Simulation summary

crystal	space group	method	remark	result
monoclinic Be2SiS4	P21, no. 4	r2SCAN+rVV10	-	volume of the unit cell (Z = 6) 718.2 Å³
tetragonal Zr3V2C3N2	I4/mmm, no. 139	DFT-PBEsol	-	unit cell volume (Z = 2) 219.3 Å³; volume per atom 10.96 Å³
rhombohedral Zr-Nb compound ZrNb4	R-3m, no. 166	DFT (LDA)	-	unit cell volume (hexagonal axes, Z = 3) 270.8 Å³
tetragonal manganese gallium nitride Mn3GaN	P4/mmm, no. 123	DFT-PBEsol	not the ground state; doubtful: the cells may be in different spin or electronic states, so their differences needn't come from the stated change	unit-cell volume 52.23 Å³; number of formula units Z 1
tetragonal AgCuBi2O2S2	P-4m2, no. 115	MACE-MPA-0+D3(BJ) (machine-learned potential)	-	unit-cell volume 133.1 Å³; number of formula units Z 1
MgMoO4	Cmcm	r2SCAN+rVV10	-	cell volume 308.0 Å³; number of formula units Z 4
tetragonal Li-Pt-Pd compound LiPtPd2	P4/mmm, no. 123	MS-PBEl	-	conventional cell volume (4 atoms) 56.02 Å³
GaAlBP3	Imm2	DFT-PBEsol	-	volume of the unit cell 205.4 Å³; number of formula units Z 2